Computed values

When the (111) surface of Co2FeSi (#225) (top layer Co, then Si and, on the other side, top layer Fe, then Co) is calculated with r2SCAN meta-GGA, the averaged surface energy E_surf is 2.68 J/m^2 and the mean direction-averaged surface stress (tensile positive) is 3.5 N/m.

When Mg2Al2S2Se3 (#164) is calculated with HISS, the calculated minimum vertical band gap is 2.924 eV.

We ran v2-sregTM on ScIrCoSi (#216) and found that its calculated E_gap is 0.00 eV.

We ran DFT-LDA on a neutral Te antisite on the Cd site (next to 4 S) in Cd3ZnS2Te2 (#25) (32-atom cell, μ_i = μ_i(pure element)) (remark: doubtful: it includes the strain energy of another functional's geometry) and found that its defect formation energy is 2.94 eV.

We ran r2SCAN meta-GGA on Cs3Bi(AsO4)2 (#164) and found that its As quadrupolar coupling magnitude is 45.9 MHz and its highest As NQR frequency is 23.0 MHz.

We ran LAK on BaSrAu2 (P4/mmm) (remark: doubtful) and found that its mean Fermi speed is 4.472 10⁵ m/s.

When Hf3NbCo8 (#160) is calculated with r2SCAN meta-GGA, the elastic stiffness C11 is 314 GPa, the elastic stiffness C12 is 136 GPa, the elastic stiffness C13 is 121 GPa, the elastic stiffness C33 is 331 GPa, the elastic stiffness C44 is 82.1 GPa and the elastic stiffness C14 is -18.4 GPa.

We ran r2SCAN meta-GGA on Tl2U3O8(IO3)4 (#2) and found that its ⟨V_Bader⟩(Tl) is 30.0 Å^3, its ⟨V_Bader⟩(U) is 14.5 Å^3, its ⟨V_Bader⟩(I) is 17.4 Å^3 and its ⟨V_Bader⟩(O) is 15.8 Å^3.

When CrRh12Ir3 (#123) is calculated with r2SCAN meta-GGA, the DOS at E_F with SOC is 1.05 per eV per atom and the cohesive energy including spin-orbit coupling is 5.41 eV per atom.

We ran r2SCAN meta-GGA on AgSbTeO6 (Imma) and found that its net magnetization is 0.00 μB/atom.

When full-Heusler TiFe2Ge is calculated with DFT-LDA, the mean atomic volume is 11.4 Å^3/atom.

We ran r²SCAN+U on VF2 (P42/mnm) (at 600 K) and found that its intragranular κ_lat along the a axis (grain size 100 nm) is 4.2 W m⁻¹ K⁻¹, its b-axis κ_ph within one 100 nm crystallite is 4.2 W m⁻¹ K⁻¹ and its intragrain lattice thermal conductivity along c for a grain size of 100 nm is 7.0 W m⁻¹ K⁻¹.